Computed values

formula & symmetry & method & result \\
\hline
NaLiNpS$_{3}$ & No. 11 & r2SCAN & heat of formation -1.70 eV per atom \\
NaCu$_{3}$Te$_{2}$ & No. 166 & HSE06+SOC & undoped conductivity σ divided by scattering time τ at 600 K 0.0012 ×10¹⁸ per Ω m s; undoped conductivity σ divided by scattering time τ at 900 K 0.030 ×10¹⁸ per Ω m s \\
Sr$_{3}$Cu$_{4}$Al$_{2}$ & No. 12 & r2SCAN & Al-site V$_{zz}$ 2.28 ×10²¹ V/m²; electric field gradient asymmetry η at the aluminum nucleus 0.33; abs(C$_{Q}$) for Al 8.08 MHz; position of the highest-frequency peak in the aluminum NQR spectrum 2.37 MHz \\
MoPd12In3 & P4/mmm & r2SCAN & In 5p electron count per atom (filled states) 1.9; band center ε_5p − E$_{F}$ of occupied In states -3.66 eV \\